First-principles data

| Crystal | Space group | Functional | Spin moment of Co [μB] | measured |
|---|---|---|---|---|
| CoBr2 | P-3m1 | rev-vdW-DF2 | 2.43 | ordered moment 2.8 μB (hexagonal, for Co, neutron diffraction) |